DFT results

Crystal, Symmetry, Theory, Result
GdSI, "Pmmn, #59", r2SCAN+rVV10, principal EFG component Vzz at the Gd site 3.13 ×10²¹ V/m²; asymmetry parameter of the electric field gradient at Gd 0.11; size of the Gd NMR quadrupolar coupling CQ 96.1 MHz; Gd NQR frequency ν_NQR (highest line) 48.2 MHz; principal EFG component Vzz at the S site -0.36 ×10²¹ V/m²; asymmetry parameter of the electric field gradient at S 0.92
Tl2ThU3O12, R-3m, r2SCAN, principal EFG component Vzz at the U site -25.4 ×10²¹ V/m²; asymmetry parameter of the electric field gradient at U 0.13
Ga7Au12Ba2, "P-3, #147", r2SCAN, principal EFG component Vzz at the Ba site -2.73 ×10²¹ V/m²; asymmetry parameter of the electric field gradient at Ba 0.00; size of the Ba NMR quadrupolar coupling CQ 15.6 MHz; Ba NQR frequency ν_NQR (highest line) 7.78 MHz
Cs2Rh2NpS6, C2/m, r2SCAN+rVV10, principal EFG component Vzz at the Cs site -18.5 ×10²¹ V/m²; asymmetry parameter of the electric field gradient at Cs 0.09; size of the Cs NMR quadrupolar coupling CQ 1.53 MHz; Cs NQR frequency ν_NQR (highest line) 0.328 MHz; principal EFG component Vzz at the Rh site -1.13 ×10²¹ V/m²; asymmetry parameter of the electric field gradient at Rh 0.96
ZnSrAsO, "P-3m1, #164", r2SCAN, principal EFG component Vzz at the Sr site 4.29 ×10²¹ V/m²; asymmetry parameter of the electric field gradient at Sr 0.00; size of the Sr NMR quadrupolar coupling CQ 31.7 MHz; Sr NQR frequency ν_NQR (highest line) 5.28 MHz; principal EFG component Vzz at the Zn site 3.06 ×10²¹ V/m²; asymmetry parameter of the electric field gradient at Zn 0.00
GaY8Ge3Te4, "R-3m, #166", r2SCAN+rVV10, principal EFG component Vzz at the Ga site -4.77 ×10²¹ V/m²; asymmetry parameter of the electric field gradient at Ga 0.00; size of the Ga NMR quadrupolar coupling CQ 19.7 MHz; Ga NQR frequency ν_NQR (highest line) 9.85 MHz; principal EFG component Vzz at the Ge site 2.73 ×10²¹ V/m²; asymmetry parameter of the electric field gradient at Ge 0.52
La3Si2O, "C2/c, #15", r2SCAN, principal EFG component Vzz at the Si site 2.55 ×10²¹ V/m²; asymmetry parameter of the electric field gradient at Si 0.74; principal EFG component Vzz at the O site 3.10 ×10²¹ V/m²; asymmetry parameter of the electric field gradient at O 0.33; size of the O NMR quadrupolar coupling CQ 1.92 MHz; O NQR frequency ν_NQR (highest line) 0.564 MHz
NiIr5, Amm2, r2SCAN, principal EFG component Vzz at the Ni site 1.35 ×10²¹ V/m²; asymmetry parameter of the electric field gradient at Ni 0.77; size of the Ni NMR quadrupolar coupling CQ 5.28 MHz; Ni NQR frequency ν_NQR (highest line) 2.89 MHz
CdHg2Br6, "C2/m, #12", r2SCAN+rVV10, principal EFG component Vzz at the Cd site -12.1 ×10²¹ V/m²; asymmetry parameter of the electric field gradient at Cd 0.09
GaNiY, "P-62m, #189", r2SCAN, principal EFG component Vzz at the Y site -1.81 ×10²¹ V/m²; asymmetry parameter of the electric field gradient at Y 0.44; principal EFG component Vzz at the Ga site 1.30 ×10²¹ V/m²; asymmetry parameter of the electric field gradient at Ga 0.43; size of the Ga NMR quadrupolar coupling CQ 5.39 MHz; Ga NQR frequency ν_NQR (highest line) 2.78 MHz
SnCo2LaSb, "P4/nmm, #129", r2SCAN, principal EFG component Vzz at the Sb site -0.95 ×10²¹ V/m²; asymmetry parameter of the electric field gradient at Sb 0.00; size of the Sb NMR quadrupolar coupling CQ 12.5 MHz; Sb NQR frequency ν_NQR (highest line) 3.74 MHz
Fe10HfY, "Pmmm, #47", r2SCAN, principal EFG component Vzz at the Y site 7.26 ×10²¹ V/m²; asymmetry parameter of the electric field gradient at Y 0.01; principal EFG component Vzz at the Hf site 25.9 ×10²¹ V/m²; asymmetry parameter of the electric field gradient at Hf 0.11; size of the Hf NMR quadrupolar coupling CQ 2114 MHz; Hf NQR frequency ν_NQR (highest line) 452 MHz
PrLiO2, "P2_1/c, #14", r2SCAN, principal EFG component Vzz at the Li site -0.114 ×10²¹ V/m²; asymmetry parameter of the electric field gradient at Li 0.90; size of the Li NMR quadrupolar coupling CQ 0.111 MHz; Li NQR frequency ν_NQR (highest line) 0.062 MHz
orthorhombic Cu3TmBa2O7, -, r2SCAN, principal EFG component Vzz at the Ba site 11.0 ×10²¹ V/m²; asymmetry parameter of the electric field gradient at Ba 0.88; size of the Ba NMR quadrupolar coupling CQ 62.9 MHz; Ba NQR frequency ν_NQR (highest line) 35.3 MHz
MoCuSbO6, "P4_2nm, #102", r2SCAN+U, principal EFG component Vzz at the Cu site 20.8 ×10²¹ V/m²; asymmetry parameter of the electric field gradient at Cu 0.17; size of the Cu NMR quadrupolar coupling CQ 111 MHz; Cu NQR frequency ν_NQR (highest line) 55.7 MHz; principal EFG component Vzz at the Mo site -5.35 ×10²¹ V/m²; asymmetry parameter of the electric field gradient at Mo 0.18
SnZnCuTi, "Pmmm, #47", r2SCAN, principal EFG component Vzz at the Sn site 17.7 ×10²¹ V/m²; asymmetry parameter of the electric field gradient at Sn 0.19
Cr2BiAcO6, "R3, #146", r2SCAN+U, principal EFG component Vzz at the Bi site -19.4 ×10²¹ V/m²; asymmetry parameter of the electric field gradient at Bi 0.00; size of the Bi NMR quadrupolar coupling CQ 198 MHz; Bi NQR frequency ν_NQR (highest line) 33.0 MHz; principal EFG component Vzz at the Ac site 9.62 ×10²¹ V/m²; asymmetry parameter of the electric field gradient at Ac 0.00
MgNiCoF6, P-31c, r2SCAN+U, principal EFG component Vzz at the F site 7.64 ×10²¹ V/m²; asymmetry parameter of the electric field gradient at F 1
IrNiNb, "P6_3/mmc, #194", r2SCAN, principal EFG component Vzz at the Nb site 5.28 ×10²¹ V/m²; asymmetry parameter of the electric field gradient at Nb 0.00; size of the Nb NMR quadrupolar coupling CQ 40.9 MHz; Nb NQR frequency ν_NQR (highest line) 6.81 MHz; principal EFG component Vzz at the Ni site -1.29 ×10²¹ V/m²; asymmetry parameter of the electric field gradient at Ni 0.00
Ba3Rh2Ga9, Immm, r2SCAN, principal EFG component Vzz at the Rh site 5.16 ×10²¹ V/m²; asymmetry parameter of the electric field gradient at Rh 0.09
SnRh2Ba, "Pmmn, #59", r2SCAN, principal EFG component Vzz at the Ba site -11.8 ×10²¹ V/m²; asymmetry parameter of the electric field gradient at Ba 0.44; size of the Ba NMR quadrupolar coupling CQ 67.3 MHz; Ba NQR frequency ν_NQR (highest line) 34.7 MHz; principal EFG component Vzz at the Rh site 3.83 ×10²¹ V/m²; asymmetry parameter of the electric field gradient at Rh 0.53
GaCuFe2, "P4/mmm, #123", r2SCAN, principal EFG component Vzz at the Ga site -4.01 ×10²¹ V/m²; asymmetry parameter of the electric field gradient at Ga 0.00; size of the Ga NMR quadrupolar coupling CQ 16.6 MHz; Ga NQR frequency ν_NQR (highest line) 8.28 MHz
Sr6RhRu2O12, C2/m, r2SCAN, principal EFG component Vzz at the Rh site -6.98 ×10²¹ V/m²; asymmetry parameter of the electric field gradient at Rh 0.23; principal EFG component Vzz at the Ru site 8.16 ×10²¹ V/m²; asymmetry parameter of the electric field gradient at Ru 0.34; size of the Ru NMR quadrupolar coupling CQ 90.8 MHz; Ru NQR frequency ν_NQR (highest line) 26.6 MHz
AlSBr, Pca21, r2SCAN+rVV10, principal EFG component Vzz at the Al site -1.65 ×10²¹ V/m²; asymmetry parameter of the electric field gradient at Al 0.01; size of the Al NMR quadrupolar coupling CQ 5.84 MHz; Al NQR frequency ν_NQR (highest line) 1.75 MHz; principal EFG component Vzz at the S site -8.05 ×10²¹ V/m²; asymmetry parameter of the electric field gradient at S 0.10
PbNaI3, "R3c, #161", r2SCAN+rVV10, principal EFG component Vzz at the Na site 0.037 ×10²¹ V/m²; asymmetry parameter of the electric field gradient at Na 0.00; size of the Na NMR quadrupolar coupling CQ 0.093 MHz; Na NQR frequency ν_NQR (highest line) 0.046 MHz; principal EFG component Vzz at the Pb site 0.89 ×10²¹ V/m²; asymmetry parameter of the electric field gradient at Pb 0.00
Pt12PdNi6, "R-3, #148", r2SCAN, principal EFG component Vzz at the Ni site -3.00 ×10²¹ V/m²; size of the Ni NMR quadrupolar coupling CQ 11.7 MHz; Ni NQR frequency ν_NQR (highest line) 6.04 MHz; principal EFG component Vzz at the Pd site -1.10 ×10²¹ V/m²; asymmetry parameter of the electric field gradient at Pd 0.00
Pd5Sr2P2, "P4/mmm, #123", r2SCAN, principal EFG component Vzz at the P site 6.80 ×10²¹ V/m²; asymmetry parameter of the electric field gradient at P 0.00
Pt3Ti, "P6_3/mmc, #194", r2SCAN, principal EFG component Vzz at the Ti site -1.67 ×10²¹ V/m²; asymmetry parameter of the electric field gradient at Ti 0.00; size of the Ti NMR quadrupolar coupling CQ 9.95 MHz; Ti NQR frequency ν_NQR (highest line) 2.13 MHz
GeO2, R32, r2SCAN, principal EFG component Vzz at the Ge site 2.77 ×10²¹ V/m²; asymmetry parameter of the electric field gradient at Ge 0.15; size of the Ge NMR quadrupolar coupling CQ 13.1 MHz; Ge NQR frequency ν_NQR (highest line) 2.18 MHz
(C8H12N2)(C2H2O4), "P-1, #2", r2SCAN+rVV10, principal EFG component Vzz at the N site -8.31 ×10²¹ V/m²; asymmetry parameter of the electric field gradient at N 0.32; size of the N NMR quadrupolar coupling CQ 4.11 MHz; N NQR frequency ν_NQR (highest line) 3.41 MHz
La5Sb2, "C2/c, #15", r2SCAN+rVV10, principal EFG component Vzz at the Sb site 7.19 ×10²¹ V/m²; asymmetry parameter of the electric field gradient at Sb 0.61; size of the Sb NMR quadrupolar coupling CQ 94.4 MHz; Sb NQR frequency ν_NQR (highest line) 26.6 MHz
Fe2Ni, Cmcm, r2SCAN, principal EFG component Vzz at the Ni site 5.36 ×10²¹ V/m²; asymmetry parameter of the electric field gradient at Ni 0.03; size of the Ni NMR quadrupolar coupling CQ 21.0 MHz; Ni NQR frequency ν_NQR (highest line) 10.5 MHz